{"compound": "1T-CrTe2", "method": "PBEsol+DMFT", "largest lasting moment of a d shell in the paramagnet [μB]": 3.179, "largest instantaneous moment of a d shell [μB]": 3.434}